{"compound": "La2AuNi2", "space_group": "Immm", "method": "r2SCAN", "unit cell volume [Å³]": 209.1, "number of atoms in the cell": 10}
{"compound": "BOF", "space_group": "P3m1", "method": "r²SCAN+D4", "unit cell volume [Å³]": 24.06, "number of formula units Z": 1}
{"compound": "MgIn2Si2", "space_group": "P4mm", "method": "PET-OMat-S (machine-learned potential)", "unit cell volume (Z = 1) [Å³]": 129.7}
{"compound": "AgCrF3", "space_group": "I4/mcm", "method": "PBEsol", "unit cell volume (20 atoms) [Å³]": 255.0}
{"compound": "SnGe4Se3Te2", "space_group": "I4mm", "method": "r2SCAN", "unit cell volume (20 atoms) [Å³]": 516.9}
{"compound": "BaCaSc4O8", "space_group": "F-43m", "method": "rigid-ion Morse (force field)", "unit cell volume [Å³]": 806.0, "number of formula units Z": 4}
{"compound": "Li2UBr6", "space_group": "P-31c", "method": "r²SCAN+D3(BJ)", "remark": "not the ground state", "unit cell volume [Å³]": 514.3, "number of formula units Z": 2}
{"compound": "gamma-CuTi-type ZrAg", "method": "PBEsol", "unit cell volume [Å³]": 77.51, "number of atoms in the cell": 4}
{"compound": "Co3PdZr2Si4", "space_group": "C222", "method": "MS-B86bl", "unit cell volume (20 atoms) [Å³]": 277.4}
{"compound": "Co2TlSe2", "space_group": "I4/mmm", "method": "SevenNet-l3i5 (machine-learned potential)", "unit cell volume [Å³]": 205.0, "number of formula units Z": 2}
{"compound": "MgRhCuZn", "space_group": "Pmmm", "method": "optPBE-vdW", "unit cell volume (4 atoms) [Å³]": 57.21}
{"compound": "TaSi5C6", "space_group": "P-4m2", "method": "PET-MAD-S 1.6 (machine-learned potential)", "unit cell volume (Z = 1) [Å³]": 131.6}
{"compound": "CaZn2Al2", "space_group": "P4/nmm", "method": "PET-OMat-S (machine-learned potential)", "unit cell volume (10 atoms) [Å³]": 197.1, "volume per atom [Å³]": 19.71}
{"compound": "Zr2S", "space_group": "P-3m1", "method": "PBEsol", "unit cell volume (Z = 1) [Å³]": 59.11}
{"compound": "KLiCu2Si4O12", "space_group": "C2/m", "method": "HSEsol", "unit cell volume [Å³]": 466.8, "number of atoms in the cell": 40, "volume per atom [Å³]": 11.67}
{"compound": "TiNiGe", "space_group": "P-62m", "method": "PET-OMat-S (machine-learned potential)", "unit cell volume [Å³]": 125.8, "number of atoms in the cell": 9}